Computed values

Calculations on Nb14FeIr in P4/mmm with r²SCAN yield a plasma energy ħω_p of 6.06 eV, a Fermi velocity vF (rms) of 5.49 ×10⁵ m/s, a resistivity–mean free path product (ρλ) of 7.97 ×10⁻¹⁶ Ω m², a lowest Drude plasma frequency of 5.92 eV, a largest principal plasma frequency of 6.13 eV and a resistivity × MFP along the best axis of 7.79 ×10⁻¹⁶ Ω m².
Calculations on CrRh2O6 in P-31m with r²SCAN yield a plasma energy ħω_p of 1.53 eV, a Fermi velocity vF (rms) of 1.62 ×10⁵ m/s, a resistivity–mean free path product (ρλ) of 37.2 ×10⁻¹⁶ Ω m², a lowest Drude plasma frequency of 1.50 eV, a largest principal plasma frequency of 1.60 eV and a resistivity × MFP along the best axis of 35.5 ×10⁻¹⁶ Ω m².
With r²SCAN, we obtain for Zn3Al5 in P-1 a plasma energy ħω_p of 7.15 eV, a Fermi velocity vF (rms) of 9.72 ×10⁵ m/s, a resistivity–mean free path product (ρλ) of 10.1 ×10⁻¹⁶ Ω m², a lowest Drude plasma frequency of 6.29 eV, a largest principal plasma frequency of 8.12 eV and a resistivity × MFP along the best axis of 8.24 ×10⁻¹⁶ Ω m².
Calculations on PdCu2Au3In3 in P-62m with r²SCAN yield a plasma energy ħω_p of 6.51 eV, a Fermi velocity vF (rms) of 8.93 ×10⁵ m/s, a resistivity–mean free path product (ρλ) of 11.4 ×10⁻¹⁶ Ω m², a lowest Drude plasma frequency of 6.41 eV, a largest principal plasma frequency of 6.70 eV and a resistivity × MFP along the best axis of 9.60 ×10⁻¹⁶ Ω m².
Calculations on Y3Ir2PtIn2Sn in Amm2 with r²SCAN yield a plasma energy ħω_p of 3.52 eV, a Fermi velocity vF (rms) of 3.71 ×10⁵ m/s, a resistivity–mean free path product (ρλ) of 17.0 ×10⁻¹⁶ Ω m², a lowest Drude plasma frequency of 2.68 eV, a largest principal plasma frequency of 4.59 eV and a resistivity × MFP along the best axis of 11.3 ×10⁻¹⁶ Ω m².
With r²SCAN, we obtain for DyAl3 in P6_3/mmc a plasma energy ħω_p of 4.57 eV, a Fermi velocity vF (rms) of 8.09 ×10⁵ m/s, a resistivity–mean free path product (ρλ) of 20.4 ×10⁻¹⁶ Ω m², a lowest Drude plasma frequency of 4.34 eV, a largest principal plasma frequency of 5.00 eV and a resistivity × MFP along the best axis of 18.2 ×10⁻¹⁶ Ω m².
Calculations on Nb4SnGeC2 in P-6m2 with r²SCAN yield a plasma energy ħω_p of 4.64 eV, a Fermi velocity vF (rms) of 4.99 ×10⁵ m/s, a resistivity–mean free path product (ρλ) of 13.4 ×10⁻¹⁶ Ω m², a lowest Drude plasma frequency of 3.46 eV, a largest principal plasma frequency of 5.14 eV and a resistivity × MFP along the best axis of 11.0 ×10⁻¹⁶ Ω m².
Calculations on Ba2Pd6AuBi in R-3 with r²SCAN yield a plasma energy ħω_p of 1.53 eV, a Fermi velocity vF (rms) of 3.07 ×10⁵ m/s, a resistivity–mean free path product (ρλ) of 73.8 ×10⁻¹⁶ Ω m², a lowest Drude plasma frequency of 1.25 eV, a largest principal plasma frequency of 1.65 eV and a resistivity × MFP along the best axis of 67.4 ×10⁻¹⁶ Ω m².
Calculations on Sc6Ir7Ga16 in Fm-3m with r²SCAN yield a plasma energy ħω_p of 2.21 eV, a Fermi velocity vF (rms) of 2.42 ×10⁵ m/s and a resistivity–mean free path product (ρλ) of 26.1 ×10⁻¹⁶ Ω m².
With r²SCAN, we obtain for Sr3TaO6 in P2_1/c a plasma energy ħω_p of 0.57 eV, a Fermi velocity vF (rms) of 0.82 ×10⁵ m/s, a resistivity–mean free path product (ρλ) of 140 ×10⁻¹⁶ Ω m², a lowest Drude plasma frequency of 0.44 eV, a largest principal plasma frequency of 0.70 eV and a resistivity × MFP along the best axis of 107 ×10⁻¹⁶ Ω m².
Calculations on HfNi4Au in F-43m with r²SCAN yield a plasma energy ħω_p of 3.63 eV, a Fermi velocity vF (rms) of 3.25 ×10⁵ m/s and a resistivity–mean free path product (ρλ) of 12.4 ×10⁻¹⁶ Ω m².
Calculations on La2IrPd3In2 in P3m1 with r²SCAN yield a plasma energy ħω_p of 3.94 eV, a Fermi velocity vF (rms) of 5.33 ×10⁵ m/s, a resistivity–mean free path product (ρλ) of 17.7 ×10⁻¹⁶ Ω m², a lowest Drude plasma frequency of 2.71 eV, a largest principal plasma frequency of 4.43 eV and a resistivity × MFP along the best axis of 14.4 ×10⁻¹⁶ Ω m².
With r²SCAN, we obtain for Sc2ZrPd4Si4 in Immm a plasma energy ħω_p of 2.95 eV, a Fermi velocity vF (rms) of 2.93 ×10⁵ m/s, a resistivity–mean free path product (ρλ) of 18.5 ×10⁻¹⁶ Ω m², a lowest Drude plasma frequency of 2.44 eV, a largest principal plasma frequency of 3.35 eV and a resistivity × MFP along the best axis of 16.0 ×10⁻¹⁶ Ω m².
Calculations on Ta5GaGe2 in I4/mcm with r²SCAN yield a plasma energy ħω_p of 2.97 eV, a Fermi velocity vF (rms) of 2.95 ×10⁵ m/s, a resistivity–mean free path product (ρλ) of 18.0 ×10⁻¹⁶ Ω m², a lowest Drude plasma frequency of 2.72 eV, a largest principal plasma frequency of 3.40 eV and a resistivity × MFP along the best axis of 14.2 ×10⁻¹⁶ Ω m².
With r²SCAN, we obtain for MgPdIn2 in Cmcm a plasma energy ħω_p of 5.93 eV, a Fermi velocity vF (rms) of 9.94 ×10⁵ m/s, a resistivity–mean free path product (ρλ) of 14.5 ×10⁻¹⁶ Ω m², a lowest Drude plasma frequency of 5.71 eV, a largest principal plasma frequency of 6.10 eV and a resistivity × MFP along the best axis of 14.1 ×10⁻¹⁶ Ω m².
Calculations on YCo2Si2 in I4/mmm with r²SCAN yield a plasma energy ħω_p of 4.08 eV, a Fermi velocity vF (rms) of 4.68 ×10⁵ m/s, a resistivity–mean free path product (ρλ) of 14.9 ×10⁻¹⁶ Ω m², a lowest Drude plasma frequency of 3.47 eV, a largest principal plasma frequency of 5.08 eV and a resistivity × MFP along the best axis of 10.8 ×10⁻¹⁶ Ω m².
Calculations on BaMg2ZnSi in I4mm with r²SCAN yield a plasma energy ħω_p of 3.74 eV, a Fermi velocity vF (rms) of 6.00 ×10⁵ m/s, a resistivity–mean free path product (ρλ) of 21.8 ×10⁻¹⁶ Ω m², a lowest Drude plasma frequency of 3.37 eV, a largest principal plasma frequency of 3.91 eV and a resistivity × MFP along the best axis of 19.7 ×10⁻¹⁶ Ω m².
Calculations on Nb2PdAl in P4/mmm with r²SCAN yield a plasma energy ħω_p of 6.07 eV, a Fermi velocity vF (rms) of 6.10 ×10⁵ m/s, a resistivity–mean free path product (ρλ) of 8.74 ×10⁻¹⁶ Ω m², a lowest Drude plasma frequency of 4.34 eV, a largest principal plasma frequency of 6.77 eV and a resistivity × MFP along the best axis of 7.17 ×10⁻¹⁶ Ω m².
With r²SCAN, we obtain for Ca2Co3As4 in P-4m2 a plasma energy ħω_p of 3.76 eV, a Fermi velocity vF (rms) of 4.37 ×10⁵ m/s, a resistivity–mean free path product (ρλ) of 16.2 ×10⁻¹⁶ Ω m², a lowest Drude plasma frequency of 3.47 eV, a largest principal plasma frequency of 3.89 eV and a resistivity × MFP along the best axis of 14.6 ×10⁻¹⁶ Ω m².
Calculations on Ag4PuF10 in I4/m with r2SCAN+U yield a plasma energy ħω_p of 0.52 eV, a Fermi velocity vF (rms) of 0.54 ×10⁵ m/s, a resistivity–mean free path product (ρλ) of 107 ×10⁻¹⁶ Ω m², a lowest Drude plasma frequency of 0.40 eV, a largest principal plasma frequency of 0.70 eV and a resistivity × MFP along the best axis of 67.2 ×10⁻¹⁶ Ω m².
With r²SCAN, we obtain for La3Pt2ZnIn3 in P-62m a plasma energy ħω_p of 2.92 eV, a Fermi velocity vF (rms) of 4.46 ×10⁵ m/s, a resistivity–mean free path product (ρλ) of 28.7 ×10⁻¹⁶ Ω m², a lowest Drude plasma frequency of 2.19 eV, a largest principal plasma frequency of 3.99 eV and a resistivity × MFP along the best axis of 17.0 ×10⁻¹⁶ Ω m².
Calculations on Fe2Co3 in R-3m with r²SCAN yield a plasma energy ħω_p of 7.13 eV, a Fermi velocity vF (rms) of 6.69 ×10⁵ m/s, a resistivity–mean free path product (ρλ) of 8.13 ×10⁻¹⁶ Ω m², a lowest Drude plasma frequency of 7.11 eV, a largest principal plasma frequency of 7.15 eV and a resistivity × MFP along the best axis of 8.05 ×10⁻¹⁶ Ω m².
With r²SCAN, we obtain for InCrSe2 in R3m a plasma energy ħω_p of 1.77 eV, a Fermi velocity vF (rms) of 4.39 ×10⁵ m/s, a resistivity–mean free path product (ρλ) of 73.6 ×10⁻¹⁶ Ω m², a lowest Drude plasma frequency of 1.71 eV, a largest principal plasma frequency of 1.88 eV and a resistivity × MFP along the best axis of 69.4 ×10⁻¹⁶ Ω m².
With r²SCAN, we obtain for HfCo3P2 in C2/m a plasma energy ħω_p of 1.61 eV, a Fermi velocity vF (rms) of 1.90 ×10⁵ m/s, a resistivity–mean free path product (ρλ) of 39.7 ×10⁻¹⁶ Ω m², a lowest Drude plasma frequency of 1.07 eV, a largest principal plasma frequency of 2.01 eV and a resistivity × MFP along the best axis of 27.3 ×10⁻¹⁶ Ω m².
Calculations on LaFe2SiP in I4mm with r²SCAN yield a plasma energy ħω_p of 2.19 eV, a Fermi velocity vF (rms) of 2.82 ×10⁵ m/s, a resistivity–mean free path product (ρλ) of 32.2 ×10⁻¹⁶ Ω m², a lowest Drude plasma frequency of 1.80 eV, a largest principal plasma frequency of 2.81 eV and a resistivity × MFP along the best axis of 21.7 ×10⁻¹⁶ Ω m².
Calculations on ZrPt6Ga in P4/mmm with r²SCAN yield a plasma energy ħω_p of 3.64 eV, a Fermi velocity vF (rms) of 4.03 ×10⁵ m/s, a resistivity–mean free path product (ρλ) of 16.8 ×10⁻¹⁶ Ω m², a lowest Drude plasma frequency of 3.61 eV, a largest principal plasma frequency of 3.71 eV and a resistivity × MFP along the best axis of 16.1 ×10⁻¹⁶ Ω m².
With r²SCAN, we obtain for Y2TiIr4Ge3 in P-4m2 a plasma energy ħω_p of 2.81 eV, a Fermi velocity vF (rms) of 3.32 ×10⁵ m/s, a resistivity–mean free path product (ρλ) of 22.0 ×10⁻¹⁶ Ω m², a lowest Drude plasma frequency of 1.86 eV, a largest principal plasma frequency of 3.19 eV and a resistivity × MFP along the best axis of 17.4 ×10⁻¹⁶ Ω m².
Calculations on ZrCo4Ga3 in R-3m with r²SCAN yield a plasma energy ħω_p of 2.83 eV, a Fermi velocity vF (rms) of 3.74 ×10⁵ m/s, a resistivity–mean free path product (ρλ) of 25.1 ×10⁻¹⁶ Ω m², a lowest Drude plasma frequency of 1.87 eV, a largest principal plasma frequency of 3.21 eV and a resistivity × MFP along the best axis of 20.5 ×10⁻¹⁶ Ω m².
Calculations on YPu2F8 in C2/m with r2SCAN+U yield a plasma energy ħω_p of 0.54 eV, a Fermi velocity vF (rms) of 0.54 ×10⁵ m/s, a resistivity–mean free path product (ρλ) of 94.2 ×10⁻¹⁶ Ω m², a lowest Drude plasma frequency of 0.04 eV, a largest principal plasma frequency of 0.92 eV and a resistivity × MFP along the best axis of 32.5 ×10⁻¹⁶ Ω m².
Calculations on ZnGa2Al9 in P4/mmm with r²SCAN yield a plasma energy ħω_p of 10.89 eV, a Fermi velocity vF (rms) of 14.4 ×10⁵ m/s, a resistivity–mean free path product (ρλ) of 6.28 ×10⁻¹⁶ Ω m², a lowest Drude plasma frequency of 10.60 eV, a largest principal plasma frequency of 11.04 eV and a resistivity × MFP along the best axis of 6.08 ×10⁻¹⁶ Ω m².
With r2SCAN+rVV10, we obtain for SrNpAs2 in R-3m a plasma energy ħω_p of 2.16 eV, a Fermi velocity vF (rms) of 4.16 ×10⁵ m/s, a resistivity–mean free path product (ρλ) of 44.6 ×10⁻¹⁶ Ω m², a lowest Drude plasma frequency of 0.11 eV, a largest principal plasma frequency of 2.64 eV and a resistivity × MFP along the best axis of 29.7 ×10⁻¹⁶ Ω m².
Calculations on Mg3TaPd12 in P4/mmm with r²SCAN yield a plasma energy ħω_p of 3.66 eV, a Fermi velocity vF (rms) of 3.01 ×10⁵ m/s, a resistivity–mean free path product (ρλ) of 13.7 ×10⁻¹⁶ Ω m², a lowest Drude plasma frequency of 3.00 eV, a largest principal plasma frequency of 3.95 eV and a resistivity × MFP along the best axis of 12.2 ×10⁻¹⁶ Ω m².